strontium silver phosphide SrAgP [No. 194], hole transport
functional: r2SCAN with spin–orbit coupling
remark: The undoped crystal's own electrons and holes change the coefficient by 10 μV/K or more up to 10¹⁸ per cm³ at 600 K and up to 10¹⁹ at 900 K, and the second set's often at heavier doping and lower temperature too. Those values hang on the gap, and on giving electrons and holes the same relaxation time. r2SCAN usually makes a gap too narrow. HSE06 gives these bands a gap of 0.89 eV
absolute Seebeck coefficient S(T = 600 K) at doping level N = 1e+18 cm⁻³: 452 μV K⁻¹
absolute Seebeck coefficient S(T = 600 K) at doping level N = 1e+19 cm⁻³: 279 μV K⁻¹
absolute Seebeck coefficient S(T = 600 K) at doping level N = 1e+20 cm⁻³: 114 μV K⁻¹

1L-molybdenum sulfide selenide/1L-PtSeTe
functional: r2SCAN+rVV10 with HSE06 band edges
CBO (top layer − the bottom layer): -0.507 eV